DFT results

rock-salt BaO in Fm-3m by revPBE => cell volume V 177.8 Å³, number of atoms in the cell 8